Computed values

Rb3K2TlBr6 [C2/m] was studied in r2SCAN+rVV10, where its mean atoms-in-molecules (AIM) charge on Rb equals 0.83 e, its mean atoms-in-molecules (AIM) charge on K equals 0.84 e, its mean atoms-in-molecules (AIM) charge on Tl equals 0.67 e and its mean atoms-in-molecules (AIM) charge on Br equals -0.81 e. Within r2SCAN+U, Ba2CrO4 [P21/c] is found to have a mean atoms-in-molecules (AIM) charge on Ba of 1.59 e, a mean atoms-in-molecules (AIM) charge on Cr of 1.90 e and a mean atoms-in-molecules (AIM) charge on O of -1.27 e. CsK(NO3)2 [C2/c] was studied in DFT-r2SCAN, where its mean atoms-in-molecules (AIM) charge on Cs equals 0.92 e, its mean atoms-in-molecules (AIM) charge on K equals 0.91 e, its mean atoms-in-molecules (AIM) charge on N equals 0.88 e and its mean atoms-in-molecules (AIM) charge on O equals -0.60 e. Within DFT-r2SCAN, LiEu3O4 [Pnma] is found to have a mean atoms-in-molecules (AIM) charge on Li of 0.87 e, a mean atoms-in-molecules (AIM) charge on Eu of 1.68 e and a mean atoms-in-molecules (AIM) charge on O of -1.47 e. Within r2SCAN+rVV10, NaAuThTe3 [Cmcm] is found to have a mean atoms-in-molecules (AIM) charge on Na of 0.87 e, a mean atoms-in-molecules (AIM) charge on Au of -0.49 e, a mean atoms-in-molecules (AIM) charge on Th of 2.03 e and a mean atoms-in-molecules (AIM) charge on Te of -0.80 e. Within DFT-r2SCAN, YCo2Al5 [Immm] is found to have a mean atoms-in-molecules (AIM) charge on Y of 1.69 e, a mean atoms-in-molecules (AIM) charge on Co of -4.06 e and a mean atoms-in-molecules (AIM) charge on Al of 1.29 e. Within r2SCAN+U, Sr2NpZrO6 [C2/m] is found to have a mean atoms-in-molecules (AIM) charge on Sr of 1.61 e, a mean atoms-in-molecules (AIM) charge on Np of 2.47 e, a mean atoms-in-molecules (AIM) charge on Zr of 2.65 e and a mean atoms-in-molecules (AIM) charge on O of -1.39 e. Within DFT-r2SCAN, Ti3CuN [Cmcm] is found to have a mean atoms-in-molecules (AIM) charge on Ti of 1.24 e, a mean atoms-in-molecules (AIM) charge on Cu of -1.78 e and a mean atoms-in-molecules (AIM) charge on N of -1.95 e. Within DFT-r2SCAN, SrGa2O4 [P21/c] is found to have a mean atoms-in-molecules (AIM) charge on Sr of 1.66 e, a mean atoms-in-molecules (AIM) charge on Ga of 1.91 e and a mean atoms-in-molecules (AIM) charge on O of -1.37 e. C4H4CuN4O6 [Pmna] was studied in r2SCAN+rVV10, where its mean atoms-in-molecules (AIM) charge on Cu equals 1.19 e, its mean atoms-in-molecules (AIM) charge on C equals 0.58 e, its mean atoms-in-molecules (AIM) charge on O equals -0.55 e, its mean atoms-in-molecules (AIM) charge on N equals -0.21 e and its mean atoms-in-molecules (AIM) charge on H equals 0.16 e. Within DFT-r2SCAN, TiCr [P63/mmc] is found to have a mean atoms-in-molecules (AIM) charge on Ti of 0.93 e and a mean atoms-in-molecules (AIM) charge on Cr of -0.93 e. TiSnSe [P4/nmm] was studied in DFT-r2SCAN, where its mean atoms-in-molecules (AIM) charge on Ti equals 1.45 e, its mean atoms-in-molecules (AIM) charge on Sn equals -0.39 e and its mean atoms-in-molecules (AIM) charge on Se equals -1.06 e. Within DFT-r2SCAN, Hf2Pd3 [C2/m] is found to have a mean atoms-in-molecules (AIM) charge on Hf of 1.61 e and a mean atoms-in-molecules (AIM) charge on Pd of -1.07 e. Ba11Sb10 [Immm] was studied in r2SCAN+rVV10, where its mean atoms-in-molecules (AIM) charge on Ba equals 1.26 e and its mean atoms-in-molecules (AIM) charge on Sb equals -1.39 e. Within DFT-r2SCAN, Mg2Ti2Pt3 [R3m] is found to have a mean atoms-in-molecules (AIM) charge on Mg of 1.59 e, a mean atoms-in-molecules (AIM) charge on Ti of 1.55 e and a mean atoms-in-molecules (AIM) charge on Pt of -2.09 e. MgPd14Bi [P4/mmm] was studied in DFT-r2SCAN, where its mean atoms-in-molecules (AIM) charge on Mg equals 1.62 e, its mean atoms-in-molecules (AIM) charge on Pd equals -0.17 e and its mean atoms-in-molecules (AIM) charge on Bi equals 0.75 e.